First-principles data

Task: estimate the r2SCAN+rVV10 result for Zr-Al-Ti-Si-O glass (cation ratio Zr:Al:Ti:Si = 35:27:21:17) (remark: a learned potential made the glass; this method failed its lab check; its conductivities tend to be low).
Answer: Allen-Feldman thermal conductivity at 300 K 1.01 W m-1 K-1 and thermal diffusivity D at T = 300 K 0.428 mm²/s

Q: What does r2SCAN+rVV10 give for amorphous Hf55Y36Al9 oxide (remark: a learned potential made the glass; this method failed its lab check; its conductivities tend to be low)?
A: The Allen-Feldman thermal conductivity at 300 K is 0.843 W m-1 K-1 and the thermal diffusivity D at T = 300 K is 0.341 mm²/s.

Task: estimate the r2SCAN+rVV10 result for amorphous Si94Y6 oxynitride with 35% N (remark: a learned potential made the glass; this method failed its lab check; its conductivities tend to be low).
Answer: Allen-Feldman thermal conductivity at 300 K 1.02 W m-1 K-1 and thermal diffusivity D at T = 300 K 0.534 mm²/s

Task: estimate the r2SCAN+rVV10 result for Si34.3Ca5.1O34.6N26.1 glass (remark: a learned potential made the glass; this method failed its lab check; its conductivities tend to be low).
Answer: Allen-Feldman thermal conductivity at 300 K 0.995 W m-1 K-1 and thermal diffusivity D at T = 300 K 0.515 mm²/s

Q: What does r2SCAN+rVV10 give for germanium-tellurium-selenium glass (26 at.% Ge, 34 at.% Te and 40 at.% Se) (remark: a learned potential made the glass; this method failed its lab check; its conductivities tend to be low)?
A: The Allen-Feldman thermal conductivity at 300 K is 0.132 W m-1 K-1 and the thermal diffusivity D at T = 300 K is 0.109 mm²/s.

Q: What does r2SCAN+rVV10 give for Bi-doped Ta2O5 glass (17 cation % Bi) (remark: a learned potential made the glass; this method failed its lab check; its conductivities tend to be low)?
A: The Allen-Feldman thermal conductivity at 300 K is 0.630 W m-1 K-1 and the thermal diffusivity D at T = 300 K is 0.290 mm²/s.

Task: estimate the r2SCAN+rVV10 result for gallium-tellurium-selenium glass (14 at.% Ga, 22 at.% Te and 64 at.% Se) (remark: a learned potential made the glass; this method failed its lab check; its conductivities tend to be low).
Answer: Allen-Feldman thermal conductivity at 300 K 0.147 W m-1 K-1 and thermal diffusivity D at T = 300 K 0.113 mm²/s

Task: estimate the r2SCAN+rVV10 result for boron-carbon glass (52 at.% B and 48 at.% C, 2.981 g/cm3) (remark: a learned potential made the glass; the glass is under strong stress; this method failed its lab check; its conductivities tend to be low).
Answer: Allen-Feldman thermal conductivity at 300 K 2.07 W m-1 K-1 and thermal diffusivity D at T = 300 K 0.791 mm²/s

Task: estimate the r2SCAN+rVV10 result for Si0.87N0.13:H glass (23 at.% H, 2.330 g/cm3) (remark: a learned potential made the glass; this method failed its lab check; its conductivities tend to be low).
Answer: Allen-Feldman thermal conductivity at 300 K 0.636 W m-1 K-1 and thermal diffusivity D at T = 300 K 0.344 mm²/s

Task: estimate the r2SCAN+rVV10 result for amorphous In88Si6Zn6 oxide (remark: a learned potential made the glass; this method failed its lab check; its conductivities tend to be low).
Answer: Allen-Feldman thermal conductivity at 300 K 0.760 W m-1 K-1 and thermal diffusivity D at T = 300 K 0.309 mm²/s

Q: What does r2SCAN+rVV10 give for AgSbTe2 glass (remark: a learned potential made the glass; this method failed its lab check; its conductivities tend to be low)?
A: The Allen-Feldman thermal conductivity at 300 K is 0.176 W m-1 K-1 and the thermal diffusivity D at T = 300 K is 0.131 mm²/s.

Q: What does r2SCAN+rVV10 give for germanium-tellurium-sulfur glass (19 at.% Ge, 72 at.% Te and 9 at.% S) (remark: a learned potential made the glass; this method failed its lab check; its conductivities tend to be low)?
A: The Allen-Feldman thermal conductivity at 300 K is 0.124 W m-1 K-1 and the thermal diffusivity D at T = 300 K is 0.108 mm²/s.

Q: What does r2SCAN+rVV10 give for Ta-Ti-Bi-O glass (cation ratio Ta:Ti:Bi = 50:40:10) (remark: a learned potential made the glass; this method failed its lab check; its conductivities tend to be low)?
A: The Allen-Feldman thermal conductivity at 300 K is 0.761 W m-1 K-1 and the thermal diffusivity D at T = 300 K is 0.323 mm²/s.

Task: estimate the r2SCAN+rVV10 result for Sn-Al-O glass (cation ratio Sn:Al = 72:28) (remark: a learned potential made the glass; this method failed its lab check; its conductivities tend to be low).
Answer: Allen-Feldman thermal conductivity at 300 K 0.842 W m-1 K-1 and thermal diffusivity D at T = 300 K 0.341 mm²/s